Task: estimate the a calculation of effective masses (r²SCAN on HSE06's structure, without spin-orbit coupling) result for CdZnSeS in Pmm2.
Answer: ⟨mh*⟩ 0.53 m_e, DOS effective mass of electrons mde 0.14 m_e, minimum directional electron effective mass 0.15 m_e, heaviest principal electron mass 0.15 m_e, energy of the next band above the CBM at the same k-point, relative to the CBM 2.16 eV and hole density-of-states effective mass 0.92 m_e